CaGeHNi (No. 129) by DFT (r2SCAN) (remark: metallic, and in good metals electrons carry most of the heat) → electronic thermal conductivity from the Wiedemann–Franz law at 300 K 28 W m-1 K-1, B/G ratio 1.62, longitudinal wave velocity 4.77 km s⁻¹, shear-wave speed c_s 2.77 km s⁻¹, average speed of sound 3.08 km s⁻¹, Debye temperature 369 K, minimum lattice thermal conductivity 0.93 W m-1 K-1
Ni2ZnGe (Fm-3m) by DFT (r2SCAN) (remark: metallic, and in good metals electrons carry most of the heat) → electronic thermal conductivity from the Wiedemann–Franz law at 300 K 49 W m-1 K-1, B/G ratio 4.19, longitudinal wave velocity 5.10 km s⁻¹, shear-wave speed c_s 2.17 km s⁻¹, average speed of sound 2.45 km s⁻¹, Debye temperature 321 K, minimum lattice thermal conductivity 1.0 W m-1 K-1
HfPdAs (hafnium palladium arsenide) (No. 189) by DFT (r2SCAN) (remark: metallic, and in good metals electrons carry most of the heat) → electronic thermal conductivity from the Wiedemann–Franz law at 300 K 5.4 W m-1 K-1, B/G ratio 3.06, longitudinal wave velocity 4.40 km s⁻¹, shear-wave speed c_s 2.10 km s⁻¹, average speed of sound 2.36 km s⁻¹, Debye temperature 273 K, minimum lattice thermal conductivity 0.72 W m-1 K-1
Mn3B4 (manganese boride) (No. 71), at 300 K by DFT (r2SCAN) (remark: metallic, and in good metals electrons carry most of the heat; the lattice part leaves out scattering by electrons, so may be too high) → Wiedemann–Franz estimate of the electron thermal conductivity in PBEsol at 300 K 22 W m-1 K-1, lattice thermal conductivity along the a axis 72 W m-1 K-1, lattice thermal conductivity along [010] 57 W m-1 K-1, lattice part of the thermal conductivity along c 51 W m-1 K-1 [expt.: thermal conductivity = 8.6 W/(m K), thermal conductivity = 8.58 W/(m K)]